Calculated properties

* NbReGe4 (C2/m): MACE-MPA-0 (machine-learned potential) cell volume V 187.1 Å³, number of atoms in the cell 12, volume per atom 15.59 Å³
* Hf12CoPt3 (Fm-3): DFT (r2SCAN) cell volume V 1224 Å³, number of atoms in the cell 64
* Pd2CuAl (Fm-3m): SevenNet-l3i5 (machine-learned potential) unit cell volume 224.2 Å³, number of formula units Z 4, volume per atom 14.01 Å³
* PtSnTe (Pmn21): r²SCAN+rVV10 cell volume 143.8 Å³, number of formula units Z 2
* Sc2InN3 (P-3m1): DFT (PBEsol) conventional cell volume 69.92 Å³, number of atoms in the cell 6
* Ge7Sn5 (R3): DFT (r2SCAN) cell volume V (hexagonal axes) 998.3 Å³, number of formula units Z 3
* La2PdNiSb2 (P-6m2): DFT (PBEsol) unit cell volume 142.8 Å³, number of atoms in the cell 6
* WRuRhIr (Pmmm): DFT (r2SCAN) conventional cell volume 56.76 Å³, number of atoms in the cell 4
* V2Se3 (R-3c): DFT (r2SCAN) (remark: not the ground state; doubtful) volume of the unit cell (hexagonal axes, Z = 6) 554.8 Å³, volume per atom 18.49 Å³
* SrMgIr2Ga2 (P-3m1): DFT (r2SCAN) volume of the conventional unit cell 117.6 Å³, number of formula units Z 1
* SiC (R-3m): DFT (LDA) cell volume V (hexagonal axes) 129.9 Å³, number of formula units Z 6, volume per atom 10.82 Å³
* LiPd2 (Fd-3m): DFT (r2SCAN) unit cell volume (24 atoms) 396.2 Å³
* CsKSe (F-43m): DFT (PBEsol) conventional cell volume 513.0 Å³, number of atoms in the cell 12
* Ru2ZnSi (P4/mmm): PET-OMAD-S (machine-learned potential) conventional cell volume 50.78 Å³, number of atoms in the cell 4
* RuIn3 (P42/mnm): DFT (r2SCAN) conventional cell volume (Z = 4) 361.0 Å³
* CoGaNbS4 (Pm): r²SCAN+rVV10 volume of the conventional unit cell (14 atoms) 267.7 Å³, volume per atom 19.12 Å³
* Ba4Zn3Ga5 (P-6m2): DFT (r2SCAN) cell volume (12 atoms) 344.3 Å³, volume per atom 28.69 Å³
* La2Pd2ZnHgGa4 (C222): DFT (r2SCAN) volume of the conventional unit cell 405.2 Å³, number of formula units Z 2
* Fe6Pt5Ni (Immm): DFT (r2SCAN) unit cell volume 324.3 Å³, number of atoms in the cell 24
* Sr3NiRhO6 (R-3c): DFT (r2SCAN) unit cell volume (hexagonal axes) 875.2 Å³, number of formula units Z 6
* LaNi9In2 (P4/mbm): r²SCAN+rVV10 cell volume V (Z = 2) 326.3 Å³
* Fe2Al (I41/amd): DFT (PBEsol) conventional cell volume (Z = 8) 283.8 Å³, volume per atom 11.82 Å³
* ZrSnS4 (I-4): DFT (PBEsol) volume of the conventional unit cell (Z = 2) 331.1 Å³
* PtRh (P-6m2): HISS unit cell volume (Z = 1) 28.90 Å³, volume per atom 14.45 Å³